Q: What does r2SCAN give for Zr₂NiP (zirconium nickel phosphide) (space group P2₁/m)?
A: The isochoric heat capacity (50 K) is 18.0 J/(mol K), the isochoric heat capacity (100 K) is 54.0 J/(mol K), the isochoric heat capacity (200 K) is 82.8 J/(mol K), the isochoric heat capacity (298 K) is 91.6 J/(mol K), the isochoric heat capacity (600 K) is 97.6 J/(mol K) and the isochoric heat capacity (1000 K) is 98.8 J/(mol K).

Q: What does r²SCAN+U give for CoMnO3 (space group R-3)?
A: The isochoric heat capacity (50 K) is 7.0 J/(mol K), the isochoric heat capacity (100 K) is 28.0 J/(mol K), the isochoric heat capacity (200 K) is 68.0 J/(mol K), the isochoric heat capacity (298 K) is 91.0 J/(mol K), the isochoric heat capacity (600 K) is 114.5 J/(mol K) and the isochoric heat capacity (1000 K) is 121.0 J/(mol K).

Task: estimate the r2SCAN result for MgVO(AsO₄) (space group P2₁2₁2₁).
Answer: isochoric heat capacity (50 K) 20.8 J/(mol K), isochoric heat capacity (100 K) 55.2 J/(mol K), isochoric heat capacity (200 K) 111.2 J/(mol K), isochoric heat capacity (298 K) 143.2 J/(mol K), isochoric heat capacity (600 K) 180.8 J/(mol K) and isochoric heat capacity (1000 K) 192.0 J/(mol K)

Task: estimate the r2SCAN result for Cu₃O₂F₂ (space group P2₁/c).
Answer: isochoric heat capacity (50 K) 26.6 J/(mol K), isochoric heat capacity (100 K) 69.3 J/(mol K), isochoric heat capacity (200 K) 120.4 J/(mol K), isochoric heat capacity (298 K) 143.5 J/(mol K), isochoric heat capacity (600 K) 165.2 J/(mol K) and isochoric heat capacity (1000 K) 171.5 J/(mol K)

Task: estimate the r2SCAN result for KBO₂ (potassium metaborate) (space group R-3c).
Answer: isochoric heat capacity (50 K) 17.2 J/(mol K), isochoric heat capacity (100 K) 36.8 J/(mol K), isochoric heat capacity (200 K) 54.4 J/(mol K), isochoric heat capacity (298 K) 65.2 J/(mol K), isochoric heat capacity (600 K) 84.0 J/(mol K) and isochoric heat capacity (1000 K) 92.8 J/(mol K)
As measured, KBO2 (R-3c) has a heat capacity of 66.7 J/(mol K) (298.15 K).

Task: estimate the r²SCAN+rVV10 result for CsAuTe (cesium gold telluride) (space group Pmma).
Answer: isochoric heat capacity (50 K) 52.5 J/(mol K), isochoric heat capacity (100 K) 66.3 J/(mol K), isochoric heat capacity (200 K) 72.3 J/(mol K), isochoric heat capacity (298 K) 73.8 J/(mol K), isochoric heat capacity (600 K) 74.4 J/(mol K) and isochoric heat capacity (1000 K) 74.7 J/(mol K)

Task: estimate the r²SCAN+U result for BiNiIrO6 (space group P42nm).
Answer: isochoric heat capacity (50 K) 25.2 J/(mol K), isochoric heat capacity (100 K) 69.3 J/(mol K), isochoric heat capacity (200 K) 134.1 J/(mol K), isochoric heat capacity (298 K) 171.0 J/(mol K), isochoric heat capacity (600 K) 207.9 J/(mol K) and isochoric heat capacity (1000 K) 217.8 J/(mol K)

Q: What does r2SCAN give for Y2Mo3O12 (space group Pba2)?
A: The isochoric heat capacity (50 K) is 70 J/(mol K), the isochoric heat capacity (100 K) is 162 J/(mol K), the isochoric heat capacity (200 K) is 265 J/(mol K), the isochoric heat capacity (298 K) is 316 J/(mol K), the isochoric heat capacity (600 K) is 384 J/(mol K) and the isochoric heat capacity (1000 K) is 408 J/(mol K).

Task: estimate the r2SCAN result for Ba2V2O7 (space group P-1).
Answer: isochoric heat capacity (50 K) 55 J/(mol K), isochoric heat capacity (100 K) 110 J/(mol K), isochoric heat capacity (200 K) 175 J/(mol K), isochoric heat capacity (298 K) 210 J/(mol K), isochoric heat capacity (600 K) 252 J/(mol K) and isochoric heat capacity (1000 K) 265 J/(mol K)

Task: estimate the r2SCAN result for Ga₂P₃O₉F₃ (space group P6₃/m).
Answer: isochoric heat capacity (50 K) 48 J/(mol K), isochoric heat capacity (100 K) 119 J/(mol K), isochoric heat capacity (200 K) 216 J/(mol K), isochoric heat capacity (298 K) 277 J/(mol K), isochoric heat capacity (600 K) 364 J/(mol K) and isochoric heat capacity (1000 K) 400 J/(mol K)

Q: What does r2SCAN give for SrNiSi3 (space group I4mm)?
A: The isochoric heat capacity (50 K) is 19.5 J/(mol K), the isochoric heat capacity (100 K) is 60.5 J/(mol K), the isochoric heat capacity (200 K) is 100.0 J/(mol K), the isochoric heat capacity (298 K) is 112.5 J/(mol K), the isochoric heat capacity (600 K) is 121.5 J/(mol K) and the isochoric heat capacity (1000 K) is 123.5 J/(mol K).

Task: estimate the r²SCAN+rVV10 result for Sb₂AsSe₂ (space group C2/m).
Answer: isochoric heat capacity (50 K) 55.5 J/(mol K), isochoric heat capacity (100 K) 94.0 J/(mol K), isochoric heat capacity (200 K) 115.0 J/(mol K), isochoric heat capacity (298 K) 120.0 J/(mol K), isochoric heat capacity (600 K) 123.5 J/(mol K) and isochoric heat capacity (1000 K) 124.5 J/(mol K)

Q: What does r2SCAN give for BaAl(BO₃)F₂ (BABF) (space group P6₃/m)?
A: The isochoric heat capacity (50 K) is 28.0 J/(mol K), the isochoric heat capacity (100 K) is 62.4 J/(mol K), the isochoric heat capacity (200 K) is 109.6 J/(mol K), the isochoric heat capacity (298 K) is 137.6 J/(mol K), the isochoric heat capacity (600 K) is 175.2 J/(mol K) and the isochoric heat capacity (1000 K) is 188.8 J/(mol K).

Q: What does r2SCAN give for alpha-lithium gallate (LiGaO2) (space group R-3m)?
A: The isochoric heat capacity (50 K) is 5.2 J/(mol K), the isochoric heat capacity (100 K) is 22.8 J/(mol K), the isochoric heat capacity (200 K) is 57.6 J/(mol K), the isochoric heat capacity (298 K) is 75.6 J/(mol K), the isochoric heat capacity (600 K) is 92.8 J/(mol K) and the isochoric heat capacity (1000 K) is 97.2 J/(mol K).

Q: What does r²SCAN+rVV10 give for Ag₂HgGeTe₂S₂ (space group C2)?
A: The isochoric heat capacity (50 K) is 93.6 J/(mol K), the isochoric heat capacity (100 K) is 143.2 J/(mol K), the isochoric heat capacity (200 K) is 179.2 J/(mol K), the isochoric heat capacity (298 K) is 189.6 J/(mol K), the isochoric heat capacity (600 K) is 196.8 J/(mol K) and the isochoric heat capacity (1000 K) is 198.4 J/(mol K).

Task: estimate the r2SCAN result for FeGa₂S₄ (iron thiogallate) (space group I-42m).
Answer: isochoric heat capacity (50 K) 37.1 J/(mol K), isochoric heat capacity (100 K) 83.3 J/(mol K), isochoric heat capacity (200 K) 136.5 J/(mol K), isochoric heat capacity (298 K) 155.4 J/(mol K), isochoric heat capacity (600 K) 169.4 J/(mol K) and isochoric heat capacity (1000 K) 172.9 J/(mol K)